First-principles data

Task: estimate the r²SCAN+rVV10 result for Y₃AlSb₄ in P6₃/mmc.
Answer: unit-cell volume (Z = 2) 497.4 Å³

Q: What does r2SCAN meta-GGA give for Au2AgCuIn in R3m?
A: The cell volume V (hexagonal axes) is 261.1 Å³ and the number of atoms in the cell is 15.

Q: What does r²SCAN+rVV10 give for wurtzite indium(III) phosphide?
A: The cell volume V is 102.0 Å³ and the number of atoms in the cell is 4.

Q: What does DFT (PBEsol) give for antiferroelectric NaCN in Pmmn?
A: The conventional cell volume is 93.42 Å³ and the number of formula units Z is 2.

Q: What does WC give for cristobalite-type boron phosphate in I4̄?
A: The volume of the conventional unit cell (12 atoms) is 128.8 Å³.

Task: estimate the DFT (PBEsol) result for In₂BiS in R3̄m.
Answer: unit cell volume (hexagonal axes, 12 atoms) 309.2 Å³

Task: estimate the DFT (PBEsol) result for half-Heusler YPdBi in F-43m.
Answer: volume of the conventional unit cell 290.5 Å³ and number of atoms in the cell 12

Q: What does r2SCAN meta-GGA give for YHfPt₆ in P4/mmm?
A: The cell volume V (Z = 1) is 132.9 Å³ and the volume per atom is 16.61 Å³.